Calculated properties

crystal & symmetry & case & method & remark & result \\
\hline
Ba2 Nb1 O6 Ti1 & Fm-3m & - & HSE06 hybrid DFT & - & density of states N(E) averaged over approximately E_F ± 0.2 eV 0.191 states/eV per atom \\
YPd2Au5 & Pbam & - & r2SCAN meta-GGA & - & minimum palladium–gold bond distance d_min 2.87 angstrom; Au–Au nearest-neighbor distance 2.89 angstrom; minimum yttrium–gold bond distance d_min 2.92 angstrom \\
Al1 N1 O2 Zn2 & Cmc2_1 & point defect Pb_Al, 1 in every 6 substituted & AM05 & doubtful & net spin magnetisation per cell 0.339 Bohr magnetons; largest atomic spin magnetic moment 0.062 Bohr magnetons \\
Cd1 F6 Li1 Sb1 & P312 & - & r2SCAN meta-GGA & - & number of 2p electrons per fluorine atom in filled states 5.7; mean energy of the filled fluorine 2p states measured from the valence band edge -3.96 eV \\